First-principles data

Sn3SeS2 (space group P-3m1), holes | r2SCAN with spin–orbit coupling (remark: The undoped crystal's own electrons and holes change the coefficient by 10 μV/K or more up to 10¹⁹ per cm³ at 300 K, up to 10²⁰ at 600 K and up to 10²⁰ at 900 K, and the second set's often at heavier doping and lower temperature too. Those values, of which some even have their sign reversed, hang on the gap, and on giving electrons and holes the same relaxation time. r2SCAN usually makes a gap too narrow. HSE06 gives these bands a gap of 0.16 eV) | S (300 K, doping 1e+19 cm⁻³): 251 uV/K | S (300 K, doping 1e+20 cm⁻³): 90 uV/K | S (300 K, doping 1e+21 cm⁻³): 42 uV/K
In2Ag2SiSe6 (space group Cc), mobile electrons | HSE06 with spin–orbit coupling | S (300 K, doping 1e+18 cm⁻³): -272 uV/K | S (300 K, doping 1e+19 cm⁻³): -106 uV/K | S (300 K, doping 1e+20 cm⁻³): -30 uV/K
TlAgS (thallium silver sulfide) (space group Pnma), mobile electrons | HSE06 with spin–orbit coupling | S (300 K, doping 1e+18 cm⁻³): -408 uV/K | S (300 K, doping 1e+19 cm⁻³): -214 uV/K | S (300 K, doping 1e+20 cm⁻³): -60 uV/K
NdPt3B (neodymium platinum boride) (space group P4mm), holes | DFT-HSE06 | S (300 K, doping 1e+18 cm⁻³): 0 uV/K | S (300 K, doping 1e+19 cm⁻³): 0 uV/K | S (300 K, doping 1e+20 cm⁻³): 0 uV/K | S (300 K, doping 1e+21 cm⁻³): 3 uV/K
intermetallic YbCuBi (space group P63mc), mobile electrons | r2SCAN with spin–orbit coupling (remark: The undoped crystal's own electrons and holes change the coefficient by 10 μV/K or more up to 10²¹ per cm³ at 300 K, up to 10²¹ at 600 K and up to 10²¹ at 900 K, and the second set's often at heavier doping and lower temperature too. Those values hang on the overlap, and on giving electrons and holes the same relaxation time. r2SCAN can close a real gap. HSE06 gives these bands no gap) | S (300 K, doping 1e+18 cm⁻³): -55 uV/K | S (300 K, doping 1e+19 cm⁻³): -55 uV/K | S (300 K, doping 1e+20 cm⁻³): -53 uV/K | S (300 K, doping 1e+21 cm⁻³): -39 uV/K
orthorhombic SiS2, mobile electrons | r2SCAN with spin–orbit coupling | S (300 K, doping 1e+18 cm⁻³): -544 uV/K | S (300 K, doping 1e+19 cm⁻³): -347 uV/K | S (300 K, doping 1e+20 cm⁻³): -161 uV/K | S (300 K, doping 1e+21 cm⁻³): -39 uV/K
6H-TiBaO3, holes | r2SCAN with spin–orbit coupling | S (300 K, doping 1e+18 cm⁻³): 613 uV/K | S (300 K, doping 1e+19 cm⁻³): 416 uV/K | S (300 K, doping 1e+20 cm⁻³): 224 uV/K | S (300 K, doping 1e+21 cm⁻³): 102 uV/K
BaZn2Sb2 (barium zinc antimonide) (space group Pnma), holes | r2SCAN with spin–orbit coupling (remark: The undoped crystal's own electrons and holes change the coefficient by 10 μV/K or more up to 10¹⁹ per cm³ at 300 K, up to 10²⁰ at 600 K and up to 10²⁰ at 900 K, and the second set's often at heavier doping and lower temperature too. Those values, of which some even have their sign reversed, hang on the overlap, and on giving electrons and holes the same relaxation time. r2SCAN can close a real gap. HSE06 gives these bands a gap of 0.05 eV) | S (300 K, doping 1e+18 cm⁻³): -42 uV/K | S (300 K, doping 1e+19 cm⁻³): -5 uV/K | S (300 K, doping 1e+20 cm⁻³): 71 uV/K | S (300 K, doping 1e+21 cm⁻³): 22 uV/K
β-MgCl2 (space group P-3m1), holes | r2SCAN with spin–orbit coupling | S (300 K, doping 1e+18 cm⁻³): 612 uV/K | S (300 K, doping 1e+19 cm⁻³): 414 uV/K | S (300 K, doping 1e+20 cm⁻³): 220 uV/K | S (300 K, doping 1e+21 cm⁻³): 66 uV/K
Er2NiAs2 (erbium nickel arsenide) (space group P63/mmc), mobile electrons | DFT-HSE06 | S (300 K, doping 1e+18 cm⁻³): -10 uV/K | S (300 K, doping 1e+19 cm⁻³): -10 uV/K | S (300 K, doping 1e+20 cm⁻³): -12 uV/K | S (300 K, doping 1e+21 cm⁻³): -18 uV/K
rocksalt ScAs, holes | r2SCAN with spin–orbit coupling (remark: The undoped crystal's own electrons and holes change the coefficient by 10 μV/K or more up to 10²¹ per cm³ at 300 K, up to 10²¹ at 600 K and up to 10²¹ at 900 K, and the second set's often at heavier doping and lower temperature too. Those values, of which some even have their sign reversed, hang on the overlap, and on giving electrons and holes the same relaxation time. r2SCAN can close a real gap. HSE06 gives these bands no gap) | S (300 K, doping 1e+18 cm⁻³): -5 uV/K | S (300 K, doping 1e+19 cm⁻³): -5 uV/K | S (300 K, doping 1e+20 cm⁻³): -5 uV/K | S (300 K, doping 1e+21 cm⁻³): 0 uV/K
Ca4P2Se (space group Fd-3m), electrons | HSE06 with spin–orbit coupling | S (300 K, doping 1e+18 cm⁻³): -388 uV/K | S (300 K, doping 1e+19 cm⁻³): -199 uV/K | S (300 K, doping 1e+20 cm⁻³): -63 uV/K